According to r2SCAN, Cu1 Ru4 (Immm) has a conventional cell volume of 132.8 Å³ and a number of formula units Z of 2.
According to r2SCAN, Sc8Ge3PS4 (R-3m) has a conventional cell volume (hexagonal axes, 48 atoms) of 922.1 Å³.
According to r2SCAN, KAcPH (P4/nmm) has a conventional cell volume (Z = 2) of 186.0 Å³.
At the PBE+U level, F7 Fe1 K2 Mn1 (Imma) shows a conventional cell volume (44 atoms) of 693.9 Å³.